Simulation summary

Formula	Symmetry	Case	expt.	Theory	Result
Mg13ZnSe14	P3m1	gap: G0W0, wavelength: 589, thickness: 500	-	an independent-particle absorption spectrum (r2SCAN, shifted to G0W0's gap)	calculated height of the onset of absorption above the band gap 1.04 eV; refractive index at 589 nm 2.44; birefringence at 589 nm 0.054
Al2SbP	I-42d	gap: own, wavelength: 589, thickness: 500	-	r²SCAN	calculated height of the onset of absorption above the band gap 1.03 eV; calculated Kane energy of the transition across the least direct gap 0.00 eV; refractive index at 589 nm 3.23; birefringence at 589 nm 0.020
SrTiO3 (strontium titanium trioxide)	#167	gap: G0W0, wavelength: 193, thickness: 500	SrTiO3 (cubic, Pm-3m): refractive index = 2.41 (298 K); SrTiO3 (phase not stated): size of the birefringence = 0.0024 (single crystal, fully 18O-substituted, approximate low-temperature maximum, under 1.40 kV/cm along [110], rotating analyzer)	an independent-particle absorption spectrum (r2SCAN, shifted to G0W0's gap)	calculated height of the onset of absorption above the band gap 0.33 eV; refractive index at 193 nm 2.02; birefringence at 193 nm 0.023
Zn2HgSe3	#9	gap: own, wavelength: 589, thickness: 500	-	r²SCAN	calculated height of the onset of absorption above the band gap 0.04 eV; calculated Kane energy of the transition across the least direct gap 6.98 eV; refractive index at 589 nm 2.91; birefringence at 589 nm 0.051
rutile (titanium(IV) oxide)	-	-	size of the birefringence = 0.28 (rutile, at 589 nm), refractive index = 2.903 (rutile, at 589 nm, higher of two principal indices)	an independent-particle absorption spectrum (r2SCAN, shifted to HSE06's gap)	calculated height of the onset of absorption above the band gap 0.49 eV; birefringence at 589 nm 0.211; refractive index at 589 nm 2.56
In2CuLiTe4	#82	-	-	an independent-particle absorption spectrum (r2SCAN, shifted to HSE06's gap)	calculated height of the onset of absorption above the band gap 0.03 eV; birefringence at 589 nm 0.100; refractive index at 589 nm 3.34
PbRbIO6	#182	gap: HSE06, wavelength: 589, thickness: 500	-	an independent-particle absorption spectrum (r2SCAN, shifted to HSE06's gap)	calculated height of the onset of absorption above the band gap 0.85 eV; refractive index at 589 nm 1.84; birefringence at 589 nm 0.117